First-principles data

[DFT-PBEsol] tantalum germanide TaGe₂ (P6₄22), with the lattice vectors of TaSi₂ (remark: doubtful): density of states within about 0.2 eV of the Fermi level = 0.350 states/eV per atom
[DFT-HSE06] tantalum telluride Ta₃Te₄ (P6₃/m), (0001)-oriented surface, 8.9 Å thin film: density of states within about 0.2 eV of the Fermi level = 0.377 states/eV per atom